Formula; Space group; Case; Theory; Result; expt.
molybdenum mononitride (MoN); P63/mmc; (10-11) slab; DFT-PBEsol; workfunction 4.61 eV; MoN (phase not stated): work function = 5.33 eV (capacitor top electrode material)
BaFe4O7; P63/m; at 300 K; r²SCAN+U; "frequency at 50% cumulative lattice thermal conductivity for 100 nm grains 73 cm^-1; frequency at 90% cumulative lattice thermal conductivity for 100 nm grains 266 cm^-1"; -
In23ZnSc8; P4/mmm; -; DFT-r2SCAN; magnetic moment 0.00 Bohr magnetons per atom; -
InTe; R-3m; -; r²SCAN+rVV10; "exfoliation energy normalised by in-plane area 14.8 meV/Å²; energy per atom required to isolate a layer from the bulk 60 meV/atom; depth of the monolayer valence band maximum below the vacuum level 5.68 eV"; -